DFT results

According to r2SCAN+U, Bi2 Co1 Ni1 O6 (P2_1/c, no. 14) has a N(EF) with SOC of 0.38 per eV per atom.
According to DFT-r2SCAN, Mo3 Nb4 V1 (Pmmm, no. 47) has a net magnetization of 0.00 μ_B/atom.
At the DFT-PBEsol level, YSc2Au3 (P4/mmm) (remark: without LO-TO splitting) shows a top zone-centre optical mode of 232 cm-1.
According to r2SCAN+rVV10 with HSE06 band edges, Im-3m Ta(111) on P63mc CdS(10-10) (remark: this method failed a lab check: a barrier's change between two metals on one substrate) has an n-type barrier height of -0.0633 eV and a p-type barrier height of 2.25 eV.